DFT results

1. Ba5Hf2N6 (P-1, triclinic): DFT-r2SCAN E_hull 0.0 meV atom⁻¹, cohesive energy per atom 5.19 eV atom⁻¹, crystal density 6.68 g/cm3, formation enthalpy with spin-orbit coupling -1.217 eV atom⁻¹
2. La4Te3S4 (C2/m, monoclinic): r2SCAN+rVV10 E_hull 28 meV atom⁻¹, cohesive energy per atom 5.45 eV atom⁻¹, crystal density 5.02 g/cm3, formation enthalpy with spin-orbit coupling -2.108 eV atom⁻¹
3. Li8Mn2Fe2O11 (P1, triclinic): r2SCAN+U E_hull 63 meV atom⁻¹, crystal density 3.58 g/cm3
4. Tl3BSe2S (P2_1/m, monoclinic): r2SCAN+rVV10 E_hull 20 meV atom⁻¹, cohesive energy per atom 3.54 eV atom⁻¹, crystal density 7.30 g/cm3, formation enthalpy with spin-orbit coupling -0.361 eV atom⁻¹
5. Ag3SbTe3 (R-3, rhombohedral): r2SCAN+rVV10 E_hull 36 meV atom⁻¹, cohesive energy per atom 2.89 eV atom⁻¹, crystal density 7.24 g/cm3, formation enthalpy with spin-orbit coupling -0.053 eV atom⁻¹
6. Na2Mg2FeH8 (Pbam, orthorhombic): DFT-r2SCAN E_hull 0.0 meV atom⁻¹, cohesive energy per atom 2.54 eV atom⁻¹, crystal density 2.08 g/cm3
7. Tb5DyN6 (C2/m, monoclinic): DFT-r2SCAN (remark: 4f levels left out) E_hull 1 meV atom⁻¹, crystal density 9.68 g/cm3
8. HfV2F8 (C2/m): r2SCAN+U E_hull 58 meV atom⁻¹, crystal density 4.95 g/cm3, formation enthalpy with spin-orbit coupling -3.436 eV atom⁻¹